DFT results

NaLiCrO₄ (space group Cmcm)
functional: r2SCAN+U
unit cell volume: 346.1 Å³
number of formula units Z: 4

Na₂MgSiSe₄ (space group I4̄2m)
functional: GGA-PBEsol
unit cell volume (16 atoms): 362.2 Å³

PbGe₂C₃ (space group P3m1)
functional: GGA-PBEsol
unit cell volume (6 atoms): 83.15 Å³
volume per atom: 13.86 Å³

RhNiCu₂ (space group Pmm2)
functional: r2SCAN+rVV10
unit cell volume: 47.56 Å³
number of atoms in the cell: 4

Ti3PtSi4 (space group Pm)
functional: GGA-PBE
unit cell volume (8 atoms): 120.4 Å³
volume per atom: 15.05 Å³

ScTiAg (space group P4/nmm)
functional: HISS
unit cell volume (6 atoms): 115.6 Å³

Na₆Ca(SO₄)₄ (space group P1̄)
functional: r2SCAN+rVV10
unit cell volume: 333.7 Å³
number of formula units Z: 1
volume per atom: 12.36 Å³

NaTl₃VCl₆ (space group R3̄m)
functional: r2SCAN+U
unit cell volume (hexagonal axes, 33 atoms): 996.3 Å³
volume per atom: 30.19 Å³

K₂PtS₂ (space group Immm)
functional: PET-OMAD-S (machine-learned potential)
unit cell volume: 235.9 Å³
number of atoms in the cell: 10
volume per atom: 23.59 Å³

ZnAl₂SiP₄ (space group I4̄2m)
functional: GGA-PBEsol
unit cell volume: 313.5 Å³
number of atoms in the cell: 16
volume per atom: 19.59 Å³

CaV3O6 (space group P21/c)
functional: r2SCAN+U
unit cell volume (80 atoms): 864.8 Å³

delafossite AgNiO₂ (space group R3̄m)
functional: GGA-PBE
unit cell volume (hexagonal axes, Z = 3): 140.2 Å³

Al₃NbO₆ (space group C2/m)
functional: r²SCAN
unit cell volume (120 atoms): 1214 Å³

CsCl-type CaPd (space group Pm3̄m)
functional: TPSS
unit cell volume: 43.23 Å³
number of atoms in the cell: 2

WCu₂Pt (space group P4/mmm)
functional: PET-OMat-S (machine-learned potential)
unit cell volume: 56.42 Å³
number of formula units Z: 1
volume per atom: 14.11 Å³

Cu₃VSe₄ (space group P4̄3m)
functional: WC
unit cell volume: 167.7 Å³
number of atoms in the cell: 8

marcasite-type OsSb₂
functional: GGA-PBEsol
unit cell volume (Z = 2): 127.6 Å³
volume per atom: 21.27 Å³

NiCu₂ (space group P3̄m1)
functional: EAM (force field)
unit cell volume: 34.56 Å³
number of atoms in the cell: 3
volume per atom: 11.52 Å³

Mg₃TaIr₄ (space group P4/mmm)
functional: r²SCAN
unit cell volume (8 atoms): 119.6 Å³

LuSc₂InN₄ (space group P2/m)
functional: MACE-MPA-0 (machine-learned potential)
unit cell volume: 97.45 Å³
number of formula units Z: 1
volume per atom: 12.18 Å³

TaRuPtNi (space group Pmmm)
functional: r²SCAN
unit cell volume: 56.18 Å³
number of formula units Z: 1
volume per atom: 14.05 Å³

Ca₂SnO₄ (space group Pbam)
functional: PET-OMat-S (machine-learned potential)
unit cell volume (14 atoms): 188.8 Å³

BaCu₂As₄ (space group Fddd)
functional: r2SCAN+rVV10
unit cell volume: 1228 Å³
number of atoms in the cell: 56

Nb₃Al₅ (space group P4/mmm)
functional: r²SCAN
unit cell volume: 130.1 Å³
number of formula units Z: 1